Computed values

r²SCANh gives Sr4Ti3O10 (I4/mmm) a unit cell volume of 425.7 Å³, a number of formula units Z of 2 and a volume per atom of 12.52 Å³.
r²SCAN gives Al4Cu2WNb (C2) a conventional cell volume of 699.3 Å³ and a number of formula units Z of 6.
PBE gives AlPdZr4 (I422) a conventional cell volume of 247.0 Å³ and a number of formula units Z of 2.
MACE-MPA-0 (machine-learned potential) gives GaIn2AsSb2 (P3m1) a unit cell volume (12 atoms) of 382.3 Å³.
PBEsol gives Zr3TiTa6Si8 (P1) a conventional cell volume of 288.8 Å³ and a number of formula units Z of 1.
SCAN+rVV10 predicts that TiSn3O8 (C222) has a volume of the conventional unit cell of 313.4 Å³ and a number of atoms in the cell of 24.
r²SCAN+rVV10 predicts that AlMgTe2I (P3m1) has a unit cell volume (5 atoms) of 159.2 Å³.
r²SCAN gives AlRh5Ti2 (Pbam) a conventional cell volume (Z = 2) of 222.9 Å³ and a volume per atom of 13.93 Å³.
PBEsol gives BiGa2AgSe2 (I-4m2) a unit-cell volume (12 atoms) of 322.6 Å³ and a volume per atom of 26.88 Å³.
EAM (force field) predicts that Cu5Pt (P4/mmm) (remark: doubtful: it relaxed to a cell whose proportions differ from the given one's by over 8%) has a volume of the unit cell (Z = 1) of 72.44 Å³ and a volume per atom of 12.07 Å³.
r²SCAN predicts that Zn3MgS4 (P-43m) has a unit cell volume (8 atoms) of 162.4 Å³.
r²SCAN predicts that Au2Pd5Te (I4/mmm) has a cell volume of 261.8 Å³ and a number of formula units Z of 2.
r²SCAN gives HfSi2O6 (C2/c) a volume of the conventional unit cell of 455.8 Å³ and a number of formula units Z of 4.
r²SCAN predicts that Y2TaAlC2 (P63/mmc) has a volume of the unit cell (Z = 2) of 205.3 Å³.
vdW-DF-cx predicts that SrMgAg2Si2 (P-3m1) has a unit-cell volume of 123.6 Å³, a number of atoms in the cell of 6 and a volume per atom of 20.61 Å³.
r²SCAN predicts that Ti2HfN2 (Immm) has a unit cell volume of 123.0 Å³ and a number of formula units Z of 2.
SCAN predicts that MoYB4 (P6/mmm) has a cell volume V (6 atoms) of 60.18 Å³.
r²SCAN gives NbNO5 (P4/nmm) a cell volume V (14 atoms) of 150.0 Å³.
MACE-MPA-0 (machine-learned potential) predicts that Pd2NiTi3Ge3 (Amm2) has a unit cell volume (18 atoms) of 273.0 Å³.
TM gives Cu3GeN (Pm-3m) a cell volume V (5 atoms) of 61.10 Å³.
PBEsol predicts that GaCuY2 (Fm-3m) has a conventional cell volume (Z = 4) of 340.3 Å³.
HSE06 predicts that SnZnRu4V2 (P4/mmm) has a unit cell volume of 110.8 Å³ and a number of formula units Z of 1.
HSE06 gives TiLuLaO5 (P21/c) a conventional cell volume (32 atoms) of 455.4 Å³.
r²SCAN+rVV10 gives SrZr2VN5 (Pnma) a cell volume (36 atoms) of 439.9 Å³ and a volume per atom of 12.22 Å³.
r²SCAN predicts that MgYNaF6 (P3) has a volume of the unit cell (Z = 1) of 100.4 Å³ and a volume per atom of 11.16 Å³.
PET-OMat-S (machine-learned potential) predicts that WHf4 (I4/m) has a volume of the unit cell (Z = 2) of 211.1 Å³.
PBE gives YAgCs2Cl6 (Fm-3m) a unit cell volume (Z = 4) of 1281 Å³.
SCAN+rVV10 predicts that Ti3ZrHf2N6 (C2/m) has a cell volume of 253.4 Å³ and a number of formula units Z of 2.
r²SCAN predicts that GaNaH4 (Cmcm) has a unit-cell volume of 311.8 Å³ and a number of atoms in the cell of 24.
LDA predicts that Zn3CdMgSe5 (R3m) has a conventional cell volume (hexagonal axes) of 710.4 Å³, a number of formula units Z of 3 and a volume per atom of 23.68 Å³.
r²SCAN gives BiNb3 (Pm-3n) a volume of the unit cell of 153.3 Å³ and a number of formula units Z of 2.
PBEsol predicts that wurtzite SnC (P63mc) has a unit cell volume of 63.63 Å³ and a number of formula units Z of 2.